{"formula": "Sr₃V₂H₂O₅", "sg": "Immm", "xc": "r2SCAN meta-GGA", "shear modulus [GPa]": 82.5, "E [GPa]": 203, "Poisson's coefficient ν": 0.23, "crystallographic density Dx [g/cm^3]": 5.04, "inverse volume compressibility [GPa]": 122, "Ranganathan–Ostoja-Starzewski anisotropy index": 0.21}